crystal & symmetry & functional & result \\
\hline
triclinic CmCl$_{5}$ & P$\bar{1}$ & r2SCAN+rVV10 & Cm spin moment magnitude (with SOC) 6.49 Bohr magnetons \\
Pd2Pt9Ag & P4/mmm & r2SCAN & magnitude of m$_{s}$(Pd) with SOC 0.00 Bohr magnetons; magnitude of m$_{s}$(Pt) with SOC 0.00 Bohr magnetons; total m$_{s}$ (with SOC) 0.00 μB per formula unit \\